Formula & Space group & Method & Re 5d electron count per atom (filled states) & Re 5d-band center vs. VBM (occupied states) [eV] & O 2p electron count per atom (filled states) & O 2p-band center vs. VBM (occupied states) [eV] \\
\hline
Re2O7 & P212121 & r2SCAN+rVV10 & 3.8 & -4.41 & 4.6 & -2.26 \\